Simulation summary

compound & space group & functional & volume of the unit cell [Å³] & number of formula units Z \\
\hline
AlBN2 & Cmm2 & rev-vdW-DF2 & 93.88 & 2 \\